First-principles data

Compound & Symmetry & expt. & Method & Magnetization M [μB per atom] \\
\hline
bismuth manganite & Cc & BiMnO3 (phase not stated): saturation moment per atom 0.72 μB (bulk, low temperature, per perovskite unit cell) & HSE06+D3 & 0.80 \\